[r²SCAN+rVV10 with HSE06 band edges] Cu₂HgSiTe₃S in Cm, #8, point defect Co_Cu (remark: further charges may be stable): transition level above valence band (+1/0) = 0.37 eV, transition level below conduction band (+1/0) = 0.42 eV
[HSE06] BaYCuTe₃ in Cmcm, #63, point defect Mg_Y: transition level above valence band (0/-1) = 0.02 eV, transition level below conduction band (0/-1) = 1.14 eV
[HSE06] Ba2MgC6O6N6 in R-3, interstitial H: transition level above valence band (+1/-1) = 3.87 eV, transition level below conduction band (+1/-1) = 1.82 eV
[HSE06] Mg2V2O7 in P-1, interstitial O: transition level above valence band (+2/+1) = 1.28 eV, transition level below conduction band (+2/+1) = 3.19 eV, transition level above valence band (+1/0) = 1.64 eV, transition level below conduction band (+1/0) = 2.82 eV, transition level above valence band (0/-2) = 2.94 eV, transition level below conduction band (0/-2) = 1.53 eV